Q: What does LDA give for hexagonal InKO2 [P63/mmc]?
A: The elastic constant C33 is 180.5 GPa, the elastic constant C44 is 43.39 GPa, the Poisson's ratio (Hill average) is 0.282, the longitudinal speed of sound in a polycrystal is 5.682 km/s, the transverse speed of sound in a polycrystal is 3.132 km/s and the elastic Debye temperature is 433.2 K.